Within PBEsol+DMFT, VWN in P31m, No. 157 is found to have a largest lasting moment of a d shell in the paramagnet of 0.252 μB, a largest instantaneous moment of a d shell of 1.821 μB and a mass enhancement of the quasiparticles of 1.238. Ni2Sn2Al in P-3m1, No. 164 was studied in PBEsol+DMFT, where its largest lasting moment of a d shell in the paramagnet equals 0.047 μB, its largest instantaneous moment of a d shell equals 0.931 μB and its mass enhancement of the quasiparticles equals 1.120. CoPt5Zn4 in P4/mmm, No. 123 was studied in PBEsol+DMFT, where its largest lasting moment of a d shell in the paramagnet equals 1.697 μB and its largest instantaneous moment of a d shell equals 1.902 μB. V2TiSi2C5 in P3m1 (-0.5% biaxial strain in the (0001) plane) was studied in PBEsol+DMFT, where its largest lasting moment of a d shell in the paramagnet equals 0.234 μB, its largest instantaneous moment of a d shell equals 1.695 μB and its mass enhancement of the quasiparticles equals 1.186. Ir5Pd in Cmmm was studied in PBEsol+DMFT, where its largest lasting moment of a d shell in the paramagnet equals 0.033 μB, its largest instantaneous moment of a d shell equals 0.850 μB and its mass enhancement of the quasiparticles equals 1.011. Within PBEsol+DMFT, Ni4Zn3Al in I4/mmm, No. 139 (at 5 GPa) is found to have a largest lasting moment of a d shell in the paramagnet of 0.036 μB, a largest instantaneous moment of a d shell of 0.916 μB and a mass enhancement of the quasiparticles of 1.206. Within PBEsol+DMFT, the (010) surface of Na2CrF4 in P21/c (9.4 Å film) is found to have a largest lasting moment of a d shell in the paramagnet of 3.922 μB and a largest instantaneous moment of a d shell of 3.950 μB. Mg-site Nb in AlB2-type magnesium diboride in P6/mmm, No. 191 (1 in 8) was studied in PBEsol+DMFT, where its largest lasting moment of a d shell in the paramagnet equals 0.239 μB and its largest instantaneous moment of a d shell equals 1.704 μB. Within PBEsol+DMFT, Mn-site Mo in MnGa2 in P4/mmm, No. 123 (25% Mo) is found to have a largest lasting moment of a d shell in the paramagnet of 2.923 μB and a largest instantaneous moment of a d shell of 3.215 μB. CaCoOS in Cmc21, No. 36 was studied in PBEsol+DMFT, where its largest lasting moment of a d shell in the paramagnet equals 2.782 μB and its largest instantaneous moment of a d shell equals 2.826 μB. VFePt2 in Pmmn, No. 59 was studied in PBEsol+DMFT, where its largest lasting moment of a d shell in the paramagnet equals 2.024 μB and its largest instantaneous moment of a d shell equals 2.485 μB. Within PBEsol+DMFT, CoRuAg16 in C2/m is found to have a largest lasting moment of a d shell in the paramagnet of 1.883 μB and a largest instantaneous moment of a d shell of 1.958 μB. Within PBEsol+DMFT, MnFe4Pt3Ni4 in Pmmm is found to have a largest lasting moment of a d shell in the paramagnet of 3.718 μB and a largest instantaneous moment of a d shell of 3.857 μB. Within PBEsol+DMFT, Ta2VFe3 in R-3m, No. 166 (+4.5% biaxial strain in the (0001) plane) is found to have a largest lasting moment of a d shell in the paramagnet of 0.372 μB, a largest instantaneous moment of a d shell of 1.819 μB and a mass enhancement of the quasiparticles of 1.338. Within PBEsol+DMFT, NaLa2RuO6 in P21/c (remark: not the ground state) is found to have a largest lasting moment of a d shell in the paramagnet of 2.361 μB and a largest instantaneous moment of a d shell of 2.675 μB. Within PBEsol+DMFT, a (101) thin film of Ta3WMn2 (about 12 Å thick ({310} on the underlying cubic axes)) is found to have a largest lasting moment of a d shell in the paramagnet of 3.243 μB and a largest instantaneous moment of a d shell of 3.476 μB.